Calculated properties

## platinum (Pt) [No. 225]
BLYP results
spin moment of Pt: 0.00 μB